SevenNet-0 (machine-learned potential) gives A15 V3Sn (Pm-3n) a volume of the conventional unit cell (Z = 2) of 122.3 Å³ and a volume per atom of 15.28 Å³.
SevenNet-0 (machine-learned potential) predicts that AlBi₅In₄ (I4̄) has a volume of the unit cell (20 atoms) of 782.9 Å³.
PBEsol predicts that La2Al3Ge (P-6m2) has a cell volume (6 atoms) of 142.7 Å³ and a volume per atom of 23.78 Å³.
r2SCAN+rVV10 predicts that Br₃ClSr₄Te₂ (Cm) has a volume of the unit cell (20 atoms) of 683.1 Å³ and a volume per atom of 34.15 Å³.
r2SCAN+rVV10 gives Sc₂Se₄Sr (Cmcm) a cell volume (Z = 4) of 685.7 Å³.
r2SCAN gives Al₇NiY₂ (I4₁md) a volume of the unit cell of 746.4 Å³ and a number of atoms in the cell of 40.
HSE06+D3 predicts that iodic acid (P2₁2₁2₁) has a unit-cell volume (Z = 4) of 244.2 Å³ and a volume per atom of 12.21 Å³.
PET-OMat-S+D3(BJ) (machine-learned potential) predicts that CdCl2-type CdBr2 (R-3m) has a volume of the conventional unit cell (hexagonal axes) of 262.8 Å³ and a number of atoms in the cell of 9.
optB88-vdW gives Br₂LuO₂Sc (P4mm) a volume of the unit cell (Z = 1) of 114.3 Å³.
SevenNet-0 (machine-learned potential) predicts that O₈ScTa₂Y (P2) has a volume of the unit cell (12 atoms) of 151.4 Å³ and a volume per atom of 12.62 Å³.
PET-OMAD-S (machine-learned potential) gives black orthorhombic cesium lead triiodide a unit cell volume of 870.2 Å³, a number of atoms in the cell of 20 and a volume per atom of 43.51 Å³.
r2SCAN gives As₃Ba₂Cu₃Sr (R32) a unit-cell volume (hexagonal axes, 54 atoms) of 1305 Å³.